[DFT (LDA)] AuCu5Sn6 (P-3m1, No. 164): unit cell volume (Z = 1) = 222.1 Å³
[r2SCAN+rVV10] NiP2Se7 (C2, No. 5): unit cell volume (20 atoms) = 475.0 Å³